Computed values

With HSE06, we obtain for Cu$_{3}$Ni$_{3}$Sn$_{2}$ (No. 69) (remark: doubtful: the cell and its end members may not have kept one structure) a ΔH$_{mix}$ relative to Ni$_{3}$Sn (Pm$\bar{3}$m) and Cu$_{3}$Sn (Pm$\bar{3}$m) of -12.10 meV atom⁻¹.